| formula | space group | theory | unit cell volume (hexagonal axes, 30 atoms) [Å³] | volume per atom [Å³] |
|---|---|---|---|---|
| Ag2ZrTeO6 | R-3 | r²SCAN | 369.0 | 12.30 |